Q: What does r2SCAN give for ordered Sr₀.₅Ca₀.₅Zn [Pmc2₁, no. 26]?
A: The maximum ρλ over the transport axes is 36.1 ×10⁻¹⁶ Ω m².

Task: estimate the r2SCAN result for TiW [P2₁/m, no. 11].
Answer: maximum ρλ over the transport axes 12.3 ×10⁻¹⁶ Ω m²